1. α-sodium ferrite (R-3m, No. 166): HSE06 E(lowest non-FM order) − E(FM) 18 meV per magnetic atom
2. H<sub>6</sub>Mn<sub>5</sub>N<sub>2</sub>Se<sub>5</sub> (Imm2, No. 44): r2SCAN+rVV10 E(lowest non-FM order) − E(FM) -303 meV per magnetic atom
3. As<sub>2</sub>F<sub>10</sub>Mn<sub>3</sub>Sr<sub>5</sub> (Cm, No. 8): r2SCAN+U (remark: the magnetic order is undecided) E(lowest non-FM order) − E(FM) -256 meV per magnetic atom
4. GdLu2ScAl4 (P4/mmm): r²SCAN E(lowest non-FM order) − E(FM) 2 meV per magnetic atom
5. AlMn<sub>2</sub>O<sub>6</sub>Os (R3, No. 146): r2SCAN+U E(lowest non-FM order) − E(FM) -132 meV per magnetic atom
6. MnFe2HfO6 (R3): r2SCAN+U E(lowest non-FM order) − E(FM) -158 meV per magnetic atom
7. Ga<sub>4</sub>Mn<sub>6</sub>Pt<sub>9</sub> (P4/mmm, No. 123): r²SCAN E(lowest non-FM order) − E(FM) -146 meV per magnetic atom
8. Li<sub>2</sub>MnS<sub>2</sub> (I2<sub>1</sub>2<sub>1</sub>2<sub>1</sub>, No. 24): r²SCAN E(lowest non-FM order) − E(FM) -123 meV per magnetic atom
9. Al<sub>2</sub>Co<sub>4</sub>TaTi (R-3m, No. 166): r²SCAN E(lowest non-FM order) − E(FM) 46 meV per magnetic atom
10. Mn2InO4 (Imma): r2SCAN+rVV10 E(lowest non-FM order) − E(FM) -45 meV per magnetic atom
11. manganese dioxide (Pbca, No. 61): r2SCAN+U E(lowest non-FM order) − E(FM) -20 meV per magnetic atom
12. Sr2Mg2Mn2Ge3 (I4mm): r²SCAN E(lowest non-FM order) − E(FM) -260 meV per magnetic atom
13. AsGaMn<sub>3</sub> (P4/nmm, No. 129): r²SCAN E(lowest non-FM order) − E(FM) -104 meV per magnetic atom
14. CeNOsP (P4/nmm, No. 129): r²SCAN E(lowest non-FM order) − E(FM) -11 meV per magnetic atom
15. H<sub>2</sub>NiO<sub>3</sub>Sr<sub>3</sub> (P4/mmm, No. 123): r²SCAN E(lowest non-FM order) − E(FM) -270 meV per magnetic atom
16. LaBiIrO6 (P-1): r²SCAN E(lowest non-FM order) − E(FM) -183 meV per magnetic atom
17. CuGe<sub>2</sub>MnTh (P4<sub>2</sub>/mmc, No. 131): r²SCAN E(lowest non-FM order) − E(FM) 101 meV per magnetic atom
18. CrMn<sub>15</sub>O<sub>24</sub> (R-3, No. 148): r2SCAN+U E(lowest non-FM order) − E(FM) 7.2 meV per magnetic atom
19. Co<sub>8</sub>K<sub>14</sub>O<sub>23</sub> (Cm, No. 8): r2SCAN+U E(lowest non-FM order) − E(FM) -252 meV per magnetic atom
20. Cr<sub>5</sub>Mn<sub>2</sub>O<sub>12</sub> (Cc, No. 9): r2SCAN+U E(lowest non-FM order) − E(FM) 17 meV per magnetic atom
21. manganese orthosilicate (Pc, No. 7): r²SCAN E(lowest non-FM order) − E(FM) -127 meV per magnetic atom
22. Fe<sub>4</sub>O<sub>11</sub>Sr<sub>4</sub> (P4/mmm, No. 123): r2SCAN+U E(lowest non-FM order) − E(FM) -128 meV per magnetic atom
23. I<sub>5</sub>MnW (Cmme, No. 67): r2SCAN+U+rVV10 E(lowest non-FM order) − E(FM) -110 meV per magnetic atom
24. BCuFNiO<sub>3</sub> (Pc, No. 7): r2SCAN+U E(lowest non-FM order) − E(FM) -13 meV per magnetic atom